{"formula": "C17H16Br2N2", "sg": "P-1", "xc": "r2SCAN+rVV10", "electrons per atom (filled shells, C 2p)": 2.8, "band centre from the valence band top (filled shells, C 2p) [eV]": -5.30, "electrons per atom (filled shells, H 1s)": 0.7, "band centre from the valence band top (filled shells, H 1s) [eV]": -5.72, "electrons per atom (filled shells, N 2p)": 3.4, "band centre from the valence band top (filled shells, N 2p) [eV]": -4.37}
{"formula": "Na2Mg2Zr4Ru3", "sg": "I4/mmm", "xc": "r2SCAN", "shear modulus [GPa]": 28, "Young's modulus [GPa]": 72}
{"formula": "In6WO12", "sg": "R-3", "case": "Eu_In", "xc": "r2SCAN with HSE06 band edges", "transition level above valence band (+1/0) [eV]": 1.11, "transition level below conduction band (+1/0) [eV]": 2.59, "transition level above valence band (0/-1) [eV]": 3.54}
{"formula": "MgV4Os5", "sg": "P4/mmm", "xc": "r2SCAN", "shear modulus [GPa]": 141, "Young's modulus [GPa]": 356}
{"formula": "Zr5Ga2Ge", "sg": "I4/mcm", "xc": "r2SCAN", "resistivity times mean free path along worst axis [×10⁻¹⁶ Ω m²]": 30.7, "spin polarisation of current [%]": 47}
{"formula": "PdP2O7", "sg": "P2_1/c", "case": "calculated at 300 K", "xc": "r2SCAN", "lattice thermal conductivity within one 100 nm grain (a) [W/(m K)]": 3.5, "lattice thermal conductivity within one 100 nm grain (b) [W/(m K)]": 3.5, "lattice thermal conductivity within one 100 nm grain (c) [W/(m K)]": 4.8}
{"formula": "orthorhombic AgGaS2", "case": "V_S, Wyck. 4a, frac. coords. 0.1 0.14 0.61", "xc": "r2SCAN with HSE06 band edges", "zero phonon line (hole capture at charge -1) [eV]": 1.78, "relaxation energy (hole capture at charge -1) [eV]": 0.20, "emission peak if radiative (hole capture at charge -1) [eV]": 1.58, "emission width at 300 K (hole capture at charge -1) [eV]": 0.26}
{"formula": "Fe2VSn", "sg": "Fm-3m", "case": "(111) surface, ending in Sn over Fe", "xc": "r2SCAN", "work function [eV]": 4.8}
{"formula": "RbBF4", "sg": "Pnma", "case": "hole carriers", "xc": "HSE06 with spin–orbit coupling", "remark": "The holes are so heavy that they may hop rather than move in bands, which the calculation assumes", "highest power factor over relaxation time (300 K) [×10¹⁰ W/(m K² s)]": 3.5, "highest power factor over relaxation time (600 K) [×10¹⁰ W/(m K² s)]": 3.7, "highest power factor over relaxation time (900 K) [×10¹⁰ W/(m K² s)]": 3.3}
{"formula": "Mg2Ga9Sn", "sg": "P4/mmm", "xc": "r2SCAN", "mean Bader charge (Mg) [e]": 1.57, "mean Bader charge (Ga) [e]": -0.36, "mean Bader charge (Sn) [e]": 0.09}
{"formula": "AcBiCd2O6", "sg": "R3", "xc": "HSE06", "calculated band gap [eV]": 2.2}
{"formula": "double perovskite Ca2TiSiO6", "xc": "HSE06", "calculated band gap [eV]": 4.1}
{"formula": "RbC2N7O6", "sg": "P-1", "case": "hole carriers", "xc": "r2SCAN with spin–orbit coupling", "remark": "The holes are so heavy that they may hop rather than move in bands, which the calculation assumes", "highest power factor over relaxation time (300 K) [×10¹⁰ W/(m K² s)]": 3.0, "highest power factor over relaxation time (600 K) [×10¹⁰ W/(m K² s)]": 2.3, "highest power factor over relaxation time (900 K) [×10¹⁰ W/(m K² s)]": 2.0}
{"formula": "YSc2Pd4Ga", "sg": "R-3m", "xc": "r2SCAN", "shear modulus [GPa]": 29.2, "Young's modulus [GPa]": 79.7, "Poisson ratio": 0.36, "density [g/cm³]": 7.73, "hydrostatic bulk modulus [GPa]": 94.4, "universal anisotropy index": 0.77}
{"formula": "β-K2CO3", "case": "O_i, at the chemical potential limit most favorable to the defect", "xc": "r2SCAN with HSE06 band edges", "formation energy with Fermi level in mid gap [eV]": 2.00}
{"formula": "Mn2Pd3Sb", "sg": "P-3m1", "xc": "r2SCAN", "mean Bader charge (Mn) [e]": 0.87, "mean Bader charge (Pd) [e]": -0.66, "mean Bader charge (Sb) [e]": 0.23}
{"formula": "Mg2ZnBN3", "sg": "P6_3/mmc", "xc": "AMSET without the carriers' screening of phonons (r2SCAN's bands fitted to HSE06's, with spin-orbit coupling)", "mobility of holes at 600 K by AMSET [cm²/(V s)]": 9, "peak power factor with holes at 600 K by AMSET [μW/(cm K²)]": 6.9, "Seebeck coefficient with 10¹⁹ holes per cm³ at 600 K by AMSET [μV/K]": 431, "peak figure of merit with holes at 600 K for an assumed lattice": 0.33, "mobility of holes at 600 K by AMSET along the second-best axis [cm²/(V s)]": 13, "rate at which polar phonons scatter holes in the pure crystal at 600 K [per ps]": 216.2}
{"formula": "ordered Mg0.75Cd0.25Te", "sg": "P-4m2", "xc": "r2SCAN", "remark": "signs depend on the cell's orientation", "second-harmonic coefficient (d31) [pm/V]": -18.1}
{"formula": "YNi3Cu2", "sg": "P6/mmm", "case": "(11-20) face, spin polarization neglected", "xc": "r2SCAN", "work function [eV]": 4.1}
{"formula": "B2PAs", "sg": "P-4m2", "case": "-1.5% (100) biaxial strain", "xc": "PET-OMat-S (machine-learned potential)", "lowest optical phonon at the zone centre (negative if imaginary) [cm⁻¹]": 253.0}
{"formula": "Ca3SbTe", "sg": "Cmce", "xc": "r2SCAN+rVV10", "mean Bader basin volume (Ca) [Å³]": 16.3, "mean Bader basin volume (Sb) [Å³]": 56.0, "mean Bader basin volume (Te) [Å³]": 47.9}
{"formula": "Mg2IrB6", "sg": "Pbam", "xc": "r2SCAN", "states at the Fermi level per eV per atom of its element (Ir 5d)": 0.076, "states at the Fermi level per eV per atom of its element (B 2p)": 0.043}
{"formula": "D1a MoNi4", "xc": "r2SCAN", "states at the Fermi level per eV per atom of its element (Mo 4d)": 0.94, "states at the Fermi level per eV per atom of its element (Ni 3d)": 0.93}
{"formula": "Cs3BaCa2I9", "sg": "P-3m1", "xc": "r2SCAN+rVV10", "mean Bader basin volume (Cs) [Å³]": 46.4, "mean Bader basin volume (Ba) [Å³]": 27.9, "mean Bader basin volume (Ca) [Å³]": 14.1, "mean Bader basin volume (I) [Å³]": 58.4}
{"formula": "Pt9In2Bi", "sg": "P4/mmm", "xc": "r2SCAN", "density of states within about 0.4 eV of the Fermi level [states/eV per atom]": 0.473}
{"formula": "Ba2Cu2HfS5", "sg": "C2/m", "case": "CB electrons", "xc": "HSE06 with spin–orbit coupling", "Seebeck coefficient at 300 K (doping 1e+18 per cm³) [μV/K]": -447, "Seebeck coefficient at 300 K (doping 1e+19 per cm³) [μV/K]": -254, "Seebeck coefficient at 300 K (doping 1e+20 per cm³) [μV/K]": -100, "Seebeck coefficient at 300 K (doping 1e+21 per cm³) [μV/K]": -26}
{"formula": "Sr2Ni3IrGe4", "sg": "P-4m2", "xc": "r2SCAN", "shear modulus [GPa]": 48.8, "Young's modulus [GPa]": 125, "Poisson ratio": 0.28, "density [g/cm³]": 7.90, "hydrostatic bulk modulus [GPa]": 94.8}
{"formula": "ZrRhCuSi2", "sg": "I-4m2", "xc": "r2SCAN", "volume [Å³ per atom]": 15}
{"formula": "Y(OH)Se", "sg": "P2_1/m", "xc": "r2SCAN", "bulk over shear modulus": 2.26, "longitudinal sound speed [km/s]": 4.81, "transverse sound speed [km/s]": 2.54, "mean sound speed [km/s]": 2.84, "Debye temperature [K]": 330, "minimum lattice thermal conductivity [W/(m K)]": 0.84}
{"formula": "diamond cubic Si", "case": "Sb_Si-Sb_Si", "xc": "HSE06", "binding energy (positive if they attract) (Fermi level at the valence band's top) [eV]": -0.56, "binding energy (positive if they attract) (Fermi level at mid-gap) [eV]": -0.56, "binding energy (positive if they attract) (Fermi level at the conduction band's bottom) [eV]": -0.24, "binding energy (positive if they attract) (between neutral defects) [eV]": -0.24}
{"formula": "DyPd2Ga", "sg": "Pnma", "xc": "r2SCAN", "shear modulus [GPa]": 34.9, "Young's modulus [GPa]": 95.5, "Poisson ratio": 0.37, "density [g/cm³]": 10.2, "hydrostatic bulk modulus [GPa]": 119, "universal anisotropy index": 0.60}
{"formula": "cubic CaO (100) with a rhombohedral LiTaO3 (11-20) overlayer", "xc": "r2SCAN+rVV10 with HSE06 band edges", "valence offset (film less substrate) [eV]": -1.76, "conduction offset (film less substrate) [eV]": -1.83}